formula	symmetry	system	functional	remark	result
NiRh6Pd	C2/m	-	r2SCAN	-	V/N 13.6 Å3/atom
Sr₂Fe(CO₃)F₅	P2₁/c	-	HSE06	-	computed smallest direct gap 4.04 eV
WIr₂Ga	P4/mmm	-	WC	-	density of states N(E) averaged over approximately EF ± 0.2 eV 0.362 states/eV per atom; average band velocity magnitude at EF 6.845 10⁵ m/s
SO₂	I4₁/amd	-	SevenNet-0 (machine-learned potential)	doubtful: it includes the strain energy of another functional's geometry	E_form 0.00 eV/atom
Ba2Rh4Sb3As	P-4m2	-	r2SCAN	-	ρ × λ (worst axis) 54.4 ×10⁻¹⁶ Ω m²; spin polarisation of the current 9 %
MgCd₇Te₈	F-43m	Dy_Cd defect, 4b site (0.5, 0.5, 0.5), under growth conditions most favorable to the defect	r2SCAN+rVV10 with HSE06 band edges	further charges may be stable	formation energy in the +1 charge state with the Fermi level at the valence band maximum -0.02 eV; formation energy in the 0 charge state with the Fermi level at the valence band maximum 1.72 eV
beta-HfNBr	-	C_N defect	the study of a defect (r2SCAN+rVV10, along one configuration coordinate)	-	width of the acceptor-related luminescence band at room temperature 0.45 eV; total Huang-Rhys (HR) factor of the defect centre 10.7
BaHfF₆	Cmme	electrons as charge carriers	HSE06 + spin-orbit coupling	-	Seebeck coefficient S at T = 300 K and doping concentration 1e+18 cm⁻³ -590 μV K⁻¹; Seebeck coefficient S at T = 300 K and doping concentration 1e+19 cm⁻³ -393 μV K⁻¹; Seebeck coefficient S at T = 300 K and doping concentration 1e+20 cm⁻³ -212 μV K⁻¹; Seebeck coefficient S at T = 300 K and doping concentration 1e+21 cm⁻³ -84 μV K⁻¹
MgPd6Cu2	P-3m1	-	r2SCAN	-	unsigned quadrupole coupling constant (QCC) of Cu 1.90 MHz; highest zero-field quadrupole resonance frequency of the Cu nuclei 0.951 MHz
MgScInBr₆	P312	-	r2SCAN+rVV10 shifted to the HSE06 gap	-	E_onset (direct absorption, α = 1/μm) 3.24 eV; computed onset–gap separation (E_onset − E_gap) 0.21 eV; E_onset (direct absorption, α = 10/μm) 3.39 eV; α_direct at λ = 589 nm 0.00 per μm; ideal PCE at 0.5 μm absorber thickness (direct transitions only) 2.5 %
YZnInTe₃	Cmcm	-	r2SCAN+rVV10	-	V/N 30.8 Å3/atom
ScAlF₆	Fm-3m	holes	HSE06 + spin-orbit coupling	-	Seebeck coefficient S at T = 300 K and doping concentration 1e+18 cm⁻³ 813 μV K⁻¹; Seebeck coefficient S at T = 300 K and doping concentration 1e+19 cm⁻³ 615 μV K⁻¹; Seebeck coefficient S at T = 300 K and doping concentration 1e+20 cm⁻³ 417 μV K⁻¹; Seebeck coefficient S at T = 300 K and doping concentration 1e+21 cm⁻³ 220 μV K⁻¹
Bi₆TiV₂O₁₆	C2	-	r2SCAN	signs depend on the cell's orientation	electro-optic tensor element r32 5.01 pm/V; electro-optic tensor element r43 4.90 pm/V; electro-optic tensor element r61 3.41 pm/V; electro-optic tensor element r22 2.70 pm/V; electro-optic tensor element r63 2.47 pm/V; electro-optic tensor element r12 -1.74 pm/V
Cu₂CdGeTe₃S	Cm	Dy_Cd defect	r2SCAN+rVV10 with HSE06 band edges	4f levels left out	charge-state transition level (+/0) referenced to the VBM 0.74 eV; charge-state transition level (+/0) under the CBM 0.02 eV
Fe₆ZnGe	P-6m2	-	r2SCAN	-	density of states at the Fermi level 0.53 per eV per atom
Ti₂FeCoSb₂	P-4m2	-	r2SCAN	-	largest on-site spin moment (sphere-integrated) 1.84 μB